When VReBr₂Cl₄ (space group C2, No. 5) is calculated with r2SCAN+U+rVV10, the volume of the conventional unit cell is 392.8 Å³, the number of formula units Z is 2 and the volume per atom is 24.55 Å³.
We ran r2SCAN meta-GGA on Ti₅Rh₆Ge (space group P2/m, No. 10) and found that its volume of the conventional unit cell (Z = 1) is 174.1 Å³.
We ran r2SCAN+rVV10 on cubic sodium tetraselenoantimonate and found that its volume of the conventional unit cell is 409.4 Å³ and its number of formula units Z is 2.
When chalcopyrite BeSiAs₂ is calculated with DFT-LDA, the volume of the conventional unit cell is 294.0 Å³ and the number of formula units Z is 4.
We ran vdW-DF3-opt2 on BaBiTe₂F (space group P2₁/m, No. 11) and found that its volume of the conventional unit cell (Z = 2) is 317.0 Å³.
We ran HSE03 on CaNi₄O₈ (space group R3̄m, No. 166) and found that its volume of the conventional unit cell (hexagonal axes, Z = 3) is 462.9 Å³.
When Y4PTe3 (space group Pm-3m) is calculated with DFT (PBE), the volume of the conventional unit cell is 221.8 Å³, the number of atoms in the cell is 8 and the volume per atom is 27.73 Å³.
We ran r2SCAN meta-GGA on ThHf₂Fe₉ (space group P6₃/mmc, No. 194) and found that its volume of the conventional unit cell is 355.0 Å³ and its number of atoms in the cell is 24.
We ran r2SCAN meta-GGA on Ag3VO4 (space group R3c) and found that its volume of the conventional unit cell (hexagonal axes) is 686.9 Å³ and its number of formula units Z is 6.
We ran r2SCAN meta-GGA on Ni₂Cu (space group P3̄m1, No. 164) and found that its volume of the conventional unit cell is 32.37 Å³ and its number of atoms in the cell is 3.
When Na₂ZrS₃ (space group Imm2, No. 44) is calculated with rev-vdW-DF2, the volume of the conventional unit cell (Z = 2) is 249.7 Å³.
We ran DFT (PBE) on TiVO4 (space group P-421m) and found that its volume of the conventional unit cell is 124.0 Å³ and its number of atoms in the cell is 12.